{"compound": "Ag₂BaAs₂", "space_group": "I4/mmm", "method": "DFT (PBEsol)", "conventional cell volume (Z = 2) [Å³]": 226.5, "volume per atom [Å³]": 22.65}
{"compound": "LiFeSn2O6", "space_group": "C2/c", "method": "rigid-ion Morse (force field)", "remark": "not the ground state", "conventional cell volume (Z = 4) [Å³]": 483.0, "volume per atom [Å³]": 12.07}
{"compound": "Ga₃InLa₄O₁₂", "space_group": "P1̄", "method": "r2SCAN meta-GGA", "conventional cell volume [Å³]": 248.5, "number of formula units Z": 1}
{"compound": "w-BN", "method": "PET-OMat-S (machine-learned potential)", "conventional cell volume (Z = 2) [Å³]": 23.85}
{"compound": "Al₄Ga₂La", "space_group": "Cmmm", "method": "TM", "conventional cell volume [Å³]": 263.2, "number of atoms in the cell": 14}
{"compound": "ZnCaOS", "space_group": "P6₃mc", "method": "DFT (PBE)", "conventional cell volume [Å³]": 141.8, "number of atoms in the cell": 8, "volume per atom [Å³]": 17.72}
{"compound": "NiCu₂Ir₂", "space_group": "C2/m", "method": "r2SCAN meta-GGA", "conventional cell volume (10 atoms) [Å³]": 126.9, "volume per atom [Å³]": 12.69}
{"compound": "MgLiSb", "space_group": "P4₂/mmc", "method": "r2SCAN+rVV10", "conventional cell volume [Å³]": 288.6, "number of atoms in the cell": 12}
{"compound": "Fe₂MgO₃", "space_group": "C2/m", "method": "r2SCAN meta-GGA", "remark": "not the ground state", "conventional cell volume (Z = 2) [Å³]": 116.1}
{"compound": "LiK₂AsS₄", "space_group": "I4̄2m", "method": "r2SCAN+rVV10", "conventional cell volume [Å³]": 372.5, "number of atoms in the cell": 16}
{"compound": "YPt6Sb", "space_group": "P4/mmm", "method": "HISS", "conventional cell volume (Z = 1) [Å³]": 132.4}
{"compound": "HfTi4C5", "space_group": "R-3m", "method": "r2SCAN meta-GGA", "conventional cell volume (hexagonal axes, 30 atoms) [Å³]": 319.3}